Calculated properties

NiAgCu2Al6 (space group P3m1), Mn substituting for Ni, 1 in 4; BEEF-vdW (remark: doubtful: it includes the strain energy of another functional's geometry); energy of substitution 0.41 eV
Al16Pt7Ti6 (space group Fm-3m, cubic), Ag_{Pt} defect (site 1 of 2), 1-in-7 replacement; SCAN (remark: doubtful: it includes the strain energy of another functional's geometry); energy of substitution 3.62 eV
Hf2Mn3Ga (space group P63/mmc), Pb substituting for Ga, 1 in 6; r²SCAN; energy of substitution 2.28 eV
trirutile O6Ta2V, Sn_{V} defect, 1-in-4 replacement; r²SCAN+rVV10 (remark: not the ground state); energy of substitution 4.12 eV
Cs2F4V (space group I4/mmm, tetragonal), O_{F} defect (next to 1 V), 1-in-20 replacement; HSE (remark: not the ground state; doubtful: it includes the strain energy of another functional's geometry); energy of substitution 1.79 eV
tetragonal perovskite O3RuSr (space group I4/mcm, tetragonal), Hf_{Sr} defect, 1-in-8 replacement; r²SCAN (remark: doubtful); energy of substitution -0.22 eV
ordered In0.75Ga0.25Se0.25S0.75 (space group Pm, monoclinic), Pb_{In} defect (next to 1 In and 3 S), 1-in-12 replacement; optPBE-vdW (remark: doubtful: it includes the strain energy of another functional's geometry); energy of substitution 1.06 eV
C4MoNbSi2 (space group P3m1, trigonal), Al_{Mo} defect, 1-in-4 replacement; GGA-PBEsol; energy of substitution -1.10 eV